Simulation summary

r2SCAN+rVV10 run on Pd2GeO6 (C2/m), at a temperature of 300 K finished: median mean free path of heat carriers = 100 nm, median phonon group velocity (heat-carrying modes) = 4.5 km/s, median relaxation time of heat-carrying phonons = 20 ps
DFT (r2SCAN) run on LaAg4Ga8 (I4/mmm) finished: closest Ga–Ga contact distance = 2.64 angstrom, nearest-neighbour Ag–Ga distance = 2.72 angstrom, nearest-neighbour La–Ga distance = 3.26 angstrom
DFT (r2SCAN) run on BaPdAuGaSn (P4/nmm) finished: average Bader volume of Ba = 26.2 Å3, average Bader volume of Pd = 23.1 Å3, average Bader volume of Au = 28.5 Å3, average Bader volume of Ga = 17.7 Å3, average Bader volume of Sn = 24.0 Å3
DFT (r2SCAN) run on low-temperature Ag7PS6 argyrodite finished: E(VB) − E(VB−1) = 0.00 eV
r2SCAN+D3(BJ) run on zirconium titanium tin telluride (Zr2TiSnTe8) (P2/m), 2D sheet, 2 ML finished: cleavage energy = 0.4 J/m2
Boltzmann equation in r2SCAN+rVV10, with Cd's mass set to 200.6 run on Cd2GeTe4 (I-4), temperature: 300, mass of: Cd, mass: 200.6 finished: κl,avg (300 K, BTE, r2SCAN, mass of one element modified) = 2.16 W/(m K), largest principal value of the r2SCAN BTE lattice thermal conductivity tensor at 300 K with the mass of one element artificially altered = 2.53 W/(m K), lowest directional κL at 300 K (r2SCAN, phonon BTE, mass of one element altered) = 1.41 W/(m K), lattice thermal conductivity anisotropy κ_max/κ_min at 300 K with one element's mass changed (BTE, r2SCAN) = 1.79, mean phonon thermal conductivity of the isotopically pure crystal at 300 K from the Boltzmann transport equation in r2SCAN, with the mass of one element altered = 2.20 W/(m K), average phonon linewidth-to-frequency ratio at 300 K from the r2SCAN Boltzmann transport equation with the mass of one element modified = 1.27 %
r2SCAN+rVV10 run on amorphous Si0.5Ba0.33Ti0.17Ox (remark: a learned potential made the glass) finished: density d = 3.86 g/cc
DFT (r2SCAN) run on Y4Mg3Au10 (Cmce) finished: Y 4d PDOS at EF (states/eV/Y atom) = 0.87, Au 5d PDOS at EF (states/eV/Au atom) = 0.049
hybrid DFT (HSE06) run on C4H4Br2CuN8O6 (P21/c) finished: calculated band gap = 3.7 eV
DFT (r2SCAN) run on titanium cobalt nickel germanide (TiCoNiGe) (I-4m2) finished: EFG Vzz (Ge) = 6.48 ×10²¹ V/m², ηQ(Ge) = 0.00, Ge NQCC (absolute value) = 30.7 MHz, highest pure quadrupole resonance frequency of germanium = 5.12 MHz
r2SCAN+U run on CaMn2F6 (P42/mnm) finished: occupation n_3d per Mn atom = 5.1, occupied Mn 3d band centre relative to the VBM = -1.60 eV, occupation n_2p per F atom = 5.8, occupied F 2p band centre relative to the VBM = -4.14 eV
DFT (r2SCAN) run on silver gold silicide (AgAu5Si) (P4/mmm) finished: ⟨q_Bader⟩(Ag) = 0.29 e, ⟨q_Bader⟩(Au) = -0.27 e, ⟨q_Bader⟩(Si) = 1.04 e
DFT (r2SCAN) run on YCoGa2 intermetallic (Cmmm) finished: Y 4d PDOS at EF (states/eV/Y atom) = 0.53, Co 3d PDOS at EF (states/eV/Co atom) = 0.67, Ga 4s PDOS at EF (states/eV/Ga atom) = 0.009, Ga 4p PDOS at EF (states/eV/Ga atom) = 0.31
hybrid DFT (HSE06) run on SrCuYS3 (Cmcm) finished: calculated minimum direct energy gap = 2.516 eV
DFT (r2SCAN) run on Sc2Ti2O7 (C2/m) finished: Ti–neighbour distance averaged over the 4 closest atoms = 1.841 angstrom
r2SCAN+rVV10 run on Sc2AsTe (P63/mmc) finished: ρ_calc = 5.38 g/cc, energy above the lowest-energy combination of other phases = -31 meV/atom, atomization energy per atom = 5.07 eV/atom, electronic density of states at the Fermi level N(EF) = 0.53 per eV per atom
DFT (PBEsol) run on HfTiInAl intermetallic (P4mm) finished: E_form = -0.3 eV/atom
DFT (r2SCAN) run on Pd3As2O8 (P-1) finished: electron density-of-states effective mass = 5.4 mₑ, 300 K effective density of conduction-band states NC = 3.1e+20 cm^-3, gap to the next-higher conduction band = 0.41 eV, hole effective mass mp* = 5.9 mₑ, valence-band density-of-states effective mass = 8.4 mₑ, 300 K effective density of valence-band states NV = 6.1e+20 cm^-3
DFT (r2SCAN) run on SrPoB2O6 (R-3) finished: nearest-neighbour B–O distance = 1.38 angstrom, nearest-neighbour Po–O distance = 2.24 angstrom, nearest-neighbour Sr–O distance = 2.53 angstrom
DFT (r2SCAN) run on Cu5Au2Zn4 intermetallic (C2/m) finished: modulus of rigidity = 35.6 GPa, modulus of elasticity = 98.5 GPa, Poisson's ratio σ = 0.38, ρ_calc = 11 g/cc, modulus of hydrostatic compression = 140 GPa, universal anisotropy factor AU = 2.8
DFT (r2SCAN) run on stannite CFTS finished: occupation n_3d per Cu atom = 9.7, occupied Cu 3d band centre relative to the VBM = -2.09 eV, occupation n_3d per Fe atom = 6.4, occupied Fe 3d band centre relative to the VBM = -3.16 eV, occupation n_5s per Sn atom = 1.3, occupied Sn 5s band centre relative to the VBM = -8.84 eV
r2SCAN+rVV10 run on C6H4BClF3NO2 (C2/c) finished: average Bader volume of C = 9.0 Å3, average Bader volume of H = 3.9 Å3, average Bader volume of B = 1.9 Å3, average Bader volume of O = 18.9 Å3, average Bader volume of N = 15.2 Å3, average Bader volume of Cl = 30.8 Å3
DFT (PBEsol) run on NiPd5In2Sn4 intermetallic (Immm) finished: average DOS within approximately ±0.4 eV of the Fermi level = 0.379 states/eV per atom, polycrystalline shear modulus in the Voigt-Reuss-Hill approximation = 44.36 GPa, polycrystalline Young's modulus (Hill) = 118.5 GPa, highest Gamma-point phonon wavenumber of the calculated cell = 239.1 1/cm, energy of mixing ΔE_mix (reference states: Ni3InSn2 and Pd3InSn2, both in space group P6/mmm) = 10.78 meV/atom, ν (Hill average) = 0.336
r2SCAN+U+rVV10 shifted to the HSE06 gap run on WRbOBr4 (C2/m) finished: n∞ = 2.32, high-frequency dielectric constant = 5.36, RI at 589 nm = 2.61, Δn (long-wavelength limit) = 0.089, birefringence at 589 nm = 1.024, E_onset (direct absorption, α = 1/μm) = 1.54 eV